Computed values

Ni2Ge (P63/mmc) was studied in PBEsol, where its volume of the conventional unit cell (6 atoms) equals 68.58 Å³.